Calculated properties

Crystal  Symmetry  Case  Method  Remark  Result
rhombohedral AlBiO3  -  free carriers (electrons)  HSE06 with spin–orbit coupling  -  maximum PF/τ at 300 K 8.1 ×10¹⁰ W/(m K² s); maximum PF/τ at 600 K 22 ×10¹⁰ W/(m K² s); maximum PF/τ at 900 K 39 ×10¹⁰ W/(m K² s)
indium vanadate-I  -  free holes  HSE06 with spin–orbit coupling  -  maximum PF/τ at 300 K 8.0 ×10¹⁰ W/(m K² s); maximum PF/τ at 600 K 14 ×10¹⁰ W/(m K² s); maximum PF/τ at 900 K 18 ×10¹⁰ W/(m K² s)
CdGaSSb  R3m, no. 160  free carriers (electrons)  r²SCAN with spin–orbit coupling  The undoped crystal's own electrons and holes change the coefficient by 10 μV/K or more up to 10¹⁸ per cm³ at 600 K and up to 10¹⁸ at 900 K, and the second set's often at heavier doping and lower temperature too. Those values hang on the gap, and on giving electrons and holes the same relaxation time. r2SCAN usually makes a gap too narrow. HSE06 gives these bands a gap of 0.68 eV  maximum PF/τ at 300 K 1.3 ×10¹⁰ W/(m K² s); maximum PF/τ at 600 K 3.9 ×10¹⁰ W/(m K² s); maximum PF/τ at 900 K 8.2 ×10¹⁰ W/(m K² s)
magnesium tin telluride (MgSnTe2)  R-3m, no. 166  free carriers (electrons)  r²SCAN with spin–orbit coupling  The undoped crystal's own electrons and holes change the coefficient by 10 μV/K or more up to 10²⁰ per cm³ at 300 K, up to 10²⁰ at 600 K and up to 10²⁰ at 900 K, and the second set's often at heavier doping and lower temperature too. Those values hang on the overlap, and on giving electrons and holes the same relaxation time. r2SCAN can close a real gap. HSE06 gives these bands no gap  (S²σ/τ)_max at T = 300 K subject to abs(S) ≥ 100 μV/K 11 ×10¹⁰ W/(m K² s)
strontium scandium aluminum selenide (Sr2ScAlSe5)  Cmc21, no. 36  free carriers (electrons)  r²SCAN with spin–orbit coupling  -  maximum PF/τ at 300 K 5.0 ×10¹⁰ W/(m K² s); maximum PF/τ at 600 K 11 ×10¹⁰ W/(m K² s); maximum PF/τ at 900 K 16 ×10¹⁰ W/(m K² s)
B3LiS6Sr  Cc, no. 9  free holes  r²SCAN with spin–orbit coupling  -  maximum PF/τ at 300 K 8.6 ×10¹⁰ W/(m K² s); maximum PF/τ at 600 K 9.0 ×10¹⁰ W/(m K² s); maximum PF/τ at 900 K 8.7 ×10¹⁰ W/(m K² s)
β-beryllia  -  free holes  HSE06 with spin–orbit coupling  -  maximum PF/τ at 300 K 18 ×10¹⁰ W/(m K² s); maximum PF/τ at 600 K 46 ×10¹⁰ W/(m K² s); maximum PF/τ at 900 K 73 ×10¹⁰ W/(m K² s)
zinc hafnium fluoride (ZnHfF6)  Fm-3m, no. 225  free carriers (electrons)  r²SCAN with spin–orbit coupling  -  maximum PF/τ at 300 K 3.2 ×10¹⁰ W/(m K² s); maximum PF/τ at 600 K 8.9 ×10¹⁰ W/(m K² s); maximum PF/τ at 900 K 15 ×10¹⁰ W/(m K² s)
Ag2GeSTe2  Cmc21, no. 36  free carriers (electrons)  r²SCAN with spin–orbit coupling  The undoped crystal's own electrons and holes change the coefficient by 10 μV/K or more up to 10¹⁹ per cm³ at 600 K and up to 10²⁰ at 900 K, and the second set's often at heavier doping and lower temperature too. Those values hang on the gap, and on giving electrons and holes the same relaxation time. r2SCAN usually makes a gap too narrow. HSE06 gives these bands a gap of 0.62 eV  maximum PF/τ at 300 K 8.1 ×10¹⁰ W/(m K² s); maximum PF/τ at 600 K 17 ×10¹⁰ W/(m K² s); maximum PF/τ at 900 K 22 ×10¹⁰ W/(m K² s)
CdZnO2  Pna21  holes  r²SCAN with spin–orbit coupling  The undoped crystal's own electrons and holes change the coefficient by 10 μV/K or more up to 10¹⁹ per cm³ at 600 K and up to 10²⁰ at 900 K, and the second set's often at heavier doping and lower temperature too. Those values, of which some even have their sign reversed, hang on the gap, and on giving electrons and holes the same relaxation time. r2SCAN usually makes a gap too narrow. HSE06 gives these bands a gap of 1.59 eV  (S²σ/τ)_max at T = 300 K subject to abs(S) ≥ 100 μV/K 12 ×10¹⁰ W/(m K² s)
BaWTeO5F2  P21/c  electrons  r²SCAN with spin–orbit coupling  The electrons are so heavy that they may hop rather than move in bands, which the calculation assumes  maximum PF/τ at 300 K 5.2 ×10¹⁰ W/(m K² s); maximum PF/τ at 600 K 5.4 ×10¹⁰ W/(m K² s); maximum PF/τ at 900 K 7.4 ×10¹⁰ W/(m K² s)
Ag2MgGeO4  I-4  electrons  HSE06 with spin–orbit coupling  -  maximum PF/τ at 300 K 2.4 ×10¹⁰ W/(m K² s); maximum PF/τ at 600 K 6.7 ×10¹⁰ W/(m K² s); maximum PF/τ at 900 K 12 ×10¹⁰ W/(m K² s)
boron thiophosphate  I222, no. 23  free carriers (electrons)  r²SCAN with spin–orbit coupling  -  maximum PF/τ at 300 K 8.1 ×10¹⁰ W/(m K² s); maximum PF/τ at 600 K 19 ×10¹⁰ W/(m K² s); maximum PF/τ at 900 K 32 ×10¹⁰ W/(m K² s)
BaCdFSb  P4/nmm, no. 129  free carriers (electrons)  HSE06 with spin–orbit coupling  -  maximum PF/τ at 300 K 4.4 ×10¹⁰ W/(m K² s); maximum PF/τ at 600 K 10 ×10¹⁰ W/(m K² s); maximum PF/τ at 900 K 15 ×10¹⁰ W/(m K² s)
RbSb4F13  I4/m  electrons  HSE06 with spin–orbit coupling  -  maximum PF/τ at 300 K 9.4 ×10¹⁰ W/(m K² s); maximum PF/τ at 600 K 17 ×10¹⁰ W/(m K² s); maximum PF/τ at 900 K 21 ×10¹⁰ W/(m K² s)
sillimanite (Al2O5Si)  -  free carriers (electrons)  HSE06 with spin–orbit coupling  -  maximum PF/τ at 300 K 2.7 ×10¹⁰ W/(m K² s); maximum PF/τ at 600 K 7.6 ×10¹⁰ W/(m K² s); maximum PF/τ at 900 K 14 ×10¹⁰ W/(m K² s)
AlCu2InS3Se  P1, no. 1  free holes  r²SCAN with spin–orbit coupling  The undoped crystal's own electrons and holes change the coefficient by 10 μV/K or more up to 10¹⁸ per cm³ at 900 K, and the second set's often at heavier doping and lower temperature too. Those values hang on the gap, and on giving electrons and holes the same relaxation time. r2SCAN usually makes a gap too narrow. HSE06 gives these bands a gap of 1.87 eV  (S²σ/τ)_max at T = 300 K subject to abs(S) ≥ 100 μV/K 17 ×10¹⁰ W/(m K² s)
indium tantalum oxide (InTa3O9)  P21/m, no. 11  free carriers (electrons)  HSE06 with spin–orbit coupling  -  maximum PF/τ at 300 K 6.2 ×10¹⁰ W/(m K² s); maximum PF/τ at 600 K 15 ×10¹⁰ W/(m K² s); maximum PF/τ at 900 K 23 ×10¹⁰ W/(m K² s)
Cd4BeSe5  I-4  electrons  r²SCAN with spin–orbit coupling  -  maximum PF/τ at 300 K 1.4 ×10¹⁰ W/(m K² s); maximum PF/τ at 600 K 3.9 ×10¹⁰ W/(m K² s); maximum PF/τ at 900 K 7.0 ×10¹⁰ W/(m K² s)
2H-copper scandium oxide  P63/mmc, no. 194  free carriers (electrons)  HSE06 with spin–orbit coupling  -  maximum PF/τ at 600 K 42 ×10¹⁰ W/(m K² s); maximum PF/τ at 900 K 72 ×10¹⁰ W/(m K² s)
barium zirconium titanium oxide (Ba4Zr3TiO12)  I4mm, no. 107  free carriers (electrons)  HSE06 with spin–orbit coupling  -  (S²σ/τ)_max at T = 300 K subject to abs(S) ≥ 100 μV/K 15 ×10¹⁰ W/(m K² s)
bismuth oxytelluride  I4/mmm, no. 139  free carriers (electrons)  r²SCAN with spin–orbit coupling  The undoped crystal's own electrons and holes change the coefficient by 10 μV/K or more up to 10¹⁹ per cm³ at 300 K, up to 10²⁰ at 600 K and up to 10²⁰ at 900 K, and the second set's often at heavier doping and lower temperature too. Those values, of which some even have their sign reversed, hang on the overlap, and on giving electrons and holes the same relaxation time. r2SCAN can close a real gap. HSE06 gives these bands a gap of 0.05 eV  maximum PF/τ at 300 K 5.9 ×10¹⁰ W/(m K² s); maximum PF/τ at 600 K 17 ×10¹⁰ W/(m K² s); maximum PF/τ at 900 K 31 ×10¹⁰ W/(m K² s)
strontium magnesium oxide (SrMg2O3)  Immm, no. 71  free carriers (electrons)  HSE06 with spin–orbit coupling  -  maximum PF/τ at 300 K 2.6 ×10¹⁰ W/(m K² s); maximum PF/τ at 600 K 8.5 ×10¹⁰ W/(m K² s); maximum PF/τ at 900 K 17 ×10¹⁰ W/(m K² s)
Wadsley–Roth Nb9O25P  I-4, no. 82  free holes  r²SCAN with spin–orbit coupling  -  maximum PF/τ at 300 K 5.9 ×10¹⁰ W/(m K² s); maximum PF/τ at 600 K 8.7 ×10¹⁰ W/(m K² s); maximum PF/τ at 900 K 11 ×10¹⁰ W/(m K² s)
C16H16CdN6O8  P-1, no. 2  free holes  r²SCAN with spin–orbit coupling  The holes are so heavy that they may hop rather than move in bands, which the calculation assumes  maximum PF/τ at 300 K 1.3 ×10¹⁰ W/(m K² s); maximum PF/τ at 600 K 2.5 ×10¹⁰ W/(m K² s); maximum PF/τ at 900 K 3.0 ×10¹⁰ W/(m K² s)
barium magnesium hydride (Ba2Mg3H10)  C2/m, no. 12  free holes  r²SCAN with spin–orbit coupling  -  maximum PF/τ at 300 K 13 ×10¹⁰ W/(m K² s); maximum PF/τ at 600 K 24 ×10¹⁰ W/(m K² s); maximum PF/τ at 900 K 28 ×10¹⁰ W/(m K² s)
La2Bi4O9  C2  electrons  r²SCAN with spin–orbit coupling  -  maximum PF/τ at 300 K 11 ×10¹⁰ W/(m K² s); maximum PF/τ at 600 K 23 ×10¹⁰ W/(m K² s); maximum PF/τ at 900 K 32 ×10¹⁰ W/(m K² s)
bismuth molybdenum oxide (Bi6MoO12)  R-3, no. 148  free holes  r²SCAN with spin–orbit coupling  -  (S²σ/τ)_max at T = 300 K subject to abs(S) ≥ 100 μV/K 8.9 ×10¹⁰ W/(m K² s)
barium scandium molybdenum oxide (Ba3Sc2MoO9)  P-3m1, no. 164  free carriers (electrons)  r²SCAN with spin–orbit coupling  -  maximum PF/τ at 300 K 28 ×10¹⁰ W/(m K² s); maximum PF/τ at 600 K 43 ×10¹⁰ W/(m K² s); maximum PF/τ at 900 K 46 ×10¹⁰ W/(m K² s)
AgZn3InS5  P1  electrons  r²SCAN with spin–orbit coupling  -  maximum PF/τ at 300 K 1.7 ×10¹⁰ W/(m K² s); maximum PF/τ at 600 K 4.7 ×10¹⁰ W/(m K² s); maximum PF/τ at 900 K 8.2 ×10¹⁰ W/(m K² s)
Ag2S2SnTe2Zn  Fmm2, no. 42  free carriers (electrons)  r²SCAN with spin–orbit coupling  The undoped crystal's own electrons and holes change the coefficient by 10 μV/K or more up to 10¹⁹ per cm³ at 300 K, up to 10²⁰ at 600 K and up to 10²⁰ at 900 K, and the second set's often at heavier doping and lower temperature too. Those values, of which some even have their sign reversed, hang on the overlap, and on giving electrons and holes the same relaxation time. r2SCAN can close a real gap. HSE06 gives these bands a gap of 0.24 eV  maximum PF/τ at 300 K 4.0 ×10¹⁰ W/(m K² s); maximum PF/τ at 600 K 14 ×10¹⁰ W/(m K² s); maximum PF/τ at 900 K 26 ×10¹⁰ W/(m K² s)
SrCd2P2  P-3m1  electrons  r²SCAN with spin–orbit coupling  -  (S²σ/τ)_max at T = 300 K subject to abs(S) ≥ 100 μV/K 7.4 ×10¹⁰ W/(m K² s); (S²σ/τ)_max at T = 600 K subject to abs(S) ≥ 100 μV/K 23 ×10¹⁰ W/(m K² s)